{"formula": "ScHfTi₂Sb₂", "sg": "I4mm", "xc": "PET-OMat-S (machine-learned potential)", "volume of the unit cell [Å³]": 247.9, "number of formula units Z": 2}
{"formula": "MgAuSn₂", "sg": "Cmcm", "xc": "PBEsol", "cell volume V [Å³]": 366.7, "number of formula units Z": 4}